{"compound": "CsCu₂Sc₃Te₆", "space_group": "C2/m", "method": "HSE06 + spin-orbit coupling", "undoped conductivity over relaxation time (third, 300 K) [×10¹⁸ per Ω m s]": 7.4e-05, "undoped conductivity over relaxation time (third, 600 K) [×10¹⁸ per Ω m s]": 0.020, "undoped conductivity over relaxation time (third, 900 K) [×10¹⁸ per Ω m s]": 0.16}
{"compound": "CuIn₂AsS₂", "space_group": "I4̄m2", "method": "r2SCAN + spin-orbit coupling", "remark": "The undoped crystal's own electrons and holes change the coefficient by 10 μV/K or more up to 10¹⁹ per cm³ at 300 K, up to 10²⁰ at 600 K and up to 10²⁰ at 900 K, and the second set's often at heavier doping and lower temperature too. Those values, of which some even have their sign reversed, hang on the overlap, and on giving electrons and holes the same relaxation time. r2SCAN can close a real gap", "undoped conductivity over relaxation time (a, 300 K) [×10¹⁸ per Ω m s]": 0.66, "undoped conductivity over relaxation time (a, 600 K) [×10¹⁸ per Ω m s]": 1.9, "undoped conductivity over relaxation time (a, 900 K) [×10¹⁸ per Ω m s]": 3.7, "undoped conductivity over relaxation time (c, 600 K) [×10¹⁸ per Ω m s]": 2.6, "undoped conductivity over relaxation time (c, 900 K) [×10¹⁸ per Ω m s]": 4.6}
{"compound": "NaAlGe", "space_group": "P4/nmm", "method": "HSE06 + spin-orbit coupling", "undoped conductivity over relaxation time (a, 300 K) [×10¹⁸ per Ω m s]": 56, "undoped conductivity over relaxation time (a, 600 K) [×10¹⁸ per Ω m s]": 64, "undoped conductivity over relaxation time (a, 900 K) [×10¹⁸ per Ω m s]": 73, "undoped conductivity over relaxation time (c, 300 K) [×10¹⁸ per Ω m s]": 2.2, "undoped conductivity over relaxation time (c, 600 K) [×10¹⁸ per Ω m s]": 1.8, "undoped conductivity over relaxation time (c, 900 K) [×10¹⁸ per Ω m s]": 1.6}
{"compound": "YPSe4", "space_group": "P-1", "method": "r2SCAN + spin-orbit coupling", "undoped conductivity over relaxation time (best conducting, 900 K) [×10¹⁸ per Ω m s]": 0.0024, "undoped conductivity over relaxation time (second, 900 K) [×10¹⁸ per Ω m s]": 0.0011, "undoped conductivity over relaxation time (third, 900 K) [×10¹⁸ per Ω m s]": 0.00042}
{"compound": "Ge2S3", "space_group": "Pnma", "method": "r2SCAN + spin-orbit coupling", "remark": "The undoped crystal's own electrons and holes change the coefficient by 10 μV/K or more up to 10¹⁹ per cm³ at 600 K and up to 10¹⁹ at 900 K, and the second set's often at heavier doping and lower temperature too. Those values, of which some even have their sign reversed, hang on the gap, and on giving electrons and holes the same relaxation time. r2SCAN usually makes a gap too narrow. HSE06 gives these bands a gap of 0.99 eV", "undoped conductivity over relaxation time (300 K) [×10¹⁸ per Ω m s]": 0.00011, "undoped conductivity over relaxation time (600 K) [×10¹⁸ per Ω m s]": 0.058, "undoped conductivity over relaxation time (900 K) [×10¹⁸ per Ω m s]": 0.57}
{"compound": "YBiSe₃", "space_group": "P2₁/m", "method": "HSE06 + spin-orbit coupling", "undoped conductivity over relaxation time (best conducting, 600 K) [×10¹⁸ per Ω m s]": 0.00028, "undoped conductivity over relaxation time (best conducting, 900 K) [×10¹⁸ per Ω m s]": 0.012, "undoped conductivity over relaxation time (second, 600 K) [×10¹⁸ per Ω m s]": 0.00022, "undoped conductivity over relaxation time (second, 900 K) [×10¹⁸ per Ω m s]": 0.012, "undoped conductivity over relaxation time (third, 600 K) [×10¹⁸ per Ω m s]": 6.8e-05, "undoped conductivity over relaxation time (third, 900 K) [×10¹⁸ per Ω m s]": 0.0036}
{"compound": "AsSe₂", "space_group": "C2/m", "method": "HSE06 + spin-orbit coupling", "undoped conductivity over relaxation time (600 K) [×10¹⁸ per Ω m s]": 0.00050, "undoped conductivity over relaxation time (900 K) [×10¹⁸ per Ω m s]": 0.027}
{"compound": "CaB6", "space_group": "Pm-3m", "method": "HSE06 + spin-orbit coupling", "undoped conductivity over relaxation time (300 K) [×10¹⁸ per Ω m s]": 0.0026, "undoped conductivity over relaxation time (600 K) [×10¹⁸ per Ω m s]": 0.25, "undoped conductivity over relaxation time (900 K) [×10¹⁸ per Ω m s]": 1.5}
{"compound": "Ba₆TeSe₃S₂", "space_group": "C2/m", "method": "r2SCAN + spin-orbit coupling", "undoped conductivity over relaxation time (900 K) [×10¹⁸ per Ω m s]": 4.3e-05}
{"compound": "ZnIn4P4S", "space_group": "R3m", "method": "HSE06 + spin-orbit coupling", "undoped conductivity over relaxation time (a, 900 K) [×10¹⁸ per Ω m s]": 0.00094, "undoped conductivity over relaxation time (c, 900 K) [×10¹⁸ per Ω m s]": 0.00078}
{"compound": "half-Heusler TiPtGe", "space_group": "F4̄3m", "method": "r2SCAN + spin-orbit coupling", "remark": "The undoped crystal's own electrons and holes change the coefficient by 10 μV/K or more up to 10¹⁹ per cm³ at 900 K, and the second set's often at heavier doping and lower temperature too. Those values hang on the gap, and on giving electrons and holes the same relaxation time", "undoped conductivity over relaxation time (600 K) [×10¹⁸ per Ω m s]": 0.00098, "undoped conductivity over relaxation time (900 K) [×10¹⁸ per Ω m s]": 0.040}
{"compound": "Cu2ZnIn2S5", "space_group": "Cm", "method": "HSE06 + spin-orbit coupling", "undoped conductivity over relaxation time (600 K) [×10¹⁸ per Ω m s]": 5.9e-05, "undoped conductivity over relaxation time (900 K) [×10¹⁸ per Ω m s]": 0.0043}